Calculated properties

With r2SCAN+rVV10 with HSE06 band edges, we obtain for substitutional Ba on the Cs site in Cs₂Ni₃S₄ (space group P6₃/mmc) (in the growth that favours it most) (remark: further charges may be stable) a formation energy (EF = Eg/2) of 1.12 eV. Calculations on substitutional C on the Sb site in RbSb₂ (space group C2/m) (site 4i at 0.1 0 0.61, in the growth that favours it most) with r2SCAN+rVV10 with HSE06 band edges yield a formation energy (EF = Eg/2) of 3.53 eV. With r2SCAN with HSE06 band edges, we obtain for an Al-on-Cu antisite in CuHg₂AlS₄ (space group I-4) (in the growth that favours it most) (remark: further charges may be stable) a formation energy (EF = Eg/2) of 0.10 eV. Calculations on an interstitial H atom in CdTe (space group P6₄22) (in the growth that favours it most) with r2SCAN+rVV10 with HSE06 band edges yield a formation energy (EF = Eg/2) of 1.45 eV. With r2SCAN+rVV10 with HSE06 band edges, we obtain for a Te-on-Cd antisite in MgCd₂Te₃ (space group Cc) (site 4a at 0.0 0.42 0.0, in the growth that favours it most) a formation energy (EF = Eg/2) of 1.76 eV. Calculations on Mg on Cu's site in Cu2CdGeSe2S2 (space group Fmm2) (in the growth that favours it most) with r2SCAN with HSE06 band edges yield a formation energy (EF = Eg/2) of 0.56 eV. With r2SCAN with HSE06 band edges, we obtain for substitutional C on the O site in Na₂PdP₂O₇ (space group C2/c) (site 8f at 0.11 0.22 0.01, in the growth that favours it most) a formation energy (EF = Eg/2) of 6.86 eV. Calculations on substitutional P on the Si site in Ag₂HgSiS₄ (space group I-42m) (in the growth that favours it most) with r2SCAN with HSE06 band edges yield a formation energy (EF = Eg/2) of 0.30 eV. Calculations on substitutional Mg on the La site in BaLa₂O₄ (space group Fd-3m) (in the growth that favours it most) with r2SCAN with HSE06 band edges yield a formation energy (EF = Eg/2) of 1.40 eV. With r2SCAN with HSE06 band edges, we obtain for Br on S's site in NdSF (space group P4/nmm) (in the growth that favours it most) (remark: further charges may be stable) a formation energy (EF = Eg/2) of -1.14 eV. Calculations on interstitial S in chalcopyrite AgGaS2 (space group I-42d) (in the growth that favours it most) with r2SCAN with HSE06 band edges yield a formation energy (EF = Eg/2) of 1.57 eV. Calculations on a Cd vacancy defect in HgCd₂S₃ (space group Cmc2₁) (in the growth that favours it most) with r2SCAN+rVV10 with HSE06 band edges yield a formation energy (EF = Eg/2) of 2.05 eV. With r2SCAN+rVV10 with HSE06 band edges, we obtain for substitutional K on the Ba site in BaAgAs (space group P6₃/mmc) (in the growth that favours it most) a formation energy (EF = Eg/2) of -0.34 eV. With r2SCAN+rVV10 with HSE06 band edges, we obtain for substitutional F on the Se site in Sr₂TbAlSe₅ (space group Cmc2₁) (site 4a at 0 0.5 0.91, in the growth that favours it most) a formation energy (EF = Eg/2) of 0.44 eV. With r2SCAN with HSE06 band edges, we obtain for an interstitial H atom in Na₄PbO₄ (space group P-1) (in the growth that favours it most) a formation energy (EF = Eg/2) of 0.17 eV. With r2SCAN+rVV10 with HSE06 band edges, we obtain for a S vacancy defect in Cd₅Se₄S (space group P3m1) (site 1b at 1/3 2/3 0.02, in the growth that favours it most) (remark: further charges may be stable) a formation energy (EF = Eg/2) of 1.06 eV.